Simulation summary

compound, symmetry, case, theory, remark, result
β-AgBiSe2, -, "vacant bismuth site, in the growth that favours it most", r2SCAN with HSE06 band edges, further charges may be stable, formation energy at the VBM for charge state +1 1.22 eV; formation energy at the VBM for charge state -3 1.46 eV
Rb4HfO4, P-1, -, hybrid DFT (HSE06), -, theoretical direct gap E_g^dir 4.17 eV; theoretical band-gap energy (incl. SOC) 4.09 eV; theoretical min. direct gap (incl. SOC) 4.17 eV